DFT results

YScMgCo [P4mm] by DFT-r2SCAN => g(EF) 0.31 per eV per atom
MnP4O11 [P-1] by r2SCAN + spin-orbit coupling => magnetic anisotropy constant K 0.0095 MJ/m³, anisotropy energy E_ani 0.012 meV per magnetic atom